DFT results

Calculations on Mg6Ni (P-1) with r²SCAN yield a unit-cell volume of 272.7 Å³, a number of atoms in the cell of 14 and a volume per atom of 19.48 Å³.
With GGA-PBE, we obtain for IrNiSi2 (P4mm) a unit-cell volume (Z = 1) of 51.65 Å³.